Calculated properties

| Compound | Space group | Theory | Result |
|---|---|---|---|
| CaVPt intermetallic | Pbcm | PBE | conventional cell volume 250.0 Å³; number of formula units Z 4 |
| NiAs-type MoN | P63/mmc | PBEsol | cell volume V (Z = 2) 39.18 Å³ |
| HgBr₂ (mercury bromide) | Cmc2₁ | HSE06+D3 | conventional cell volume 376.0 Å³; number of atoms in the cell 12 |
| ScHf3Al8 | R3m | r²SCAN | cell volume (hexagonal axes) 622.1 Å³; number of atoms in the cell 36; volume per atom 17.28 Å³ |
| Li2AgAlN2 | Pmn21 | PET-OMat-S (machine-learned potential) | cell volume 128.5 Å³; number of formula units Z 2 |
| β-SrBr2 | Fm-3m | PBEsol | cell volume V 391.3 Å³; number of atoms in the cell 12; volume per atom 32.61 Å³ |
| LaYO₃ (lanthanum yttrium oxide) | R-3 | PBEsol | cell volume V (hexagonal axes) 470.2 Å³; number of atoms in the cell 30; volume per atom 15.67 Å³ |
| BaCaAu₂As₂ (barium calcium gold arsenide) | C2/m | PBEsol | unit cell volume 287.2 Å³; number of formula units Z 2 |
| Ti₃CoSi₈ (titanium cobalt silicide) | Pm-3m | r²SCAN | conventional cell volume 197.1 Å³; number of atoms in the cell 12 |
| Ag2Fe2B2O7 | Cc | PBE+U | unit cell volume 762.8 Å³; number of formula units Z 4 |
| rock-salt SrS | - | PBEsol | volume of the conventional unit cell 212.6 Å³; number of formula units Z 4; volume per atom 26.58 Å³ |
| Y2NiInSn5 | Amm2 | r²SCAN | conventional cell volume 444.8 Å³; number of atoms in the cell 18; volume per atom 24.71 Å³ |
| ZnHgTi₂O₆ (zinc mercury titanium oxide) | R3 | LDA | conventional cell volume (hexagonal axes) 324.4 Å³; number of formula units Z 3 |
| β-BeO | - | PET-MAD-S 1.6 (machine-learned potential) | cell volume 56.75 Å³; number of formula units Z 4 |
| ZrTaTi₂Si₄ (zirconium tantalum titanium silicide) | Fmmm | PBEsol | unit cell volume (Z = 4) 490.1 Å³; volume per atom 15.32 Å³ |
| SnGe3S4 | Pmmm | PBEsol | volume of the conventional unit cell 161.8 Å³; number of atoms in the cell 8 |
| Sn₂SiC | P3m1 | optPBE-vdW | volume of the conventional unit cell (8 atoms) 161.8 Å³; volume per atom 20.22 Å³ |
| CoIr₂Ni₅Si₈ (cobalt iridium nickel silicide) | Pm | PBEsol | cell volume (16 atoms) 198.7 Å³ |
| LuAlO3 | R3c | PBE | volume of the unit cell (hexagonal axes, 30 atoms) 309.4 Å³ |
| Ba3Al2Si2 | Immm | r²SCAN | unit cell volume (14 atoms) 443.1 Å³ |
| SrBe₃O₄ (strontium beryllium oxide) | P6₃22 | r²SCAN | cell volume V 162.9 Å³; number of atoms in the cell 16; volume per atom 10.18 Å³ |
| TcAl intermetallic | P4/nmm | r²SCAN | conventional cell volume 56.00 Å³; number of formula units Z 2 |
| Al₄CO₄ | Cmc2₁ | HSE06 | unit cell volume (Z = 4) 446.0 Å³ |
| MoO₃ (molybdenum oxide) | P4/nmm | PET-OMAD-S (machine-learned potential) | cell volume V 112.6 Å³; number of formula units Z 2 |